| compound | space group | method | remark | calculated energy depth to which empty surface states extend into the bandgap [eV] | calculated total extent of surface states into the band gap [eV] |
|---|---|---|---|---|---|
| ordered ZnBeSe1.5S0.5 | Pmn2_1 | a search for surface states (r2SCAN) | may differ on a face or cut of like energy | 0.03 | 0.03 |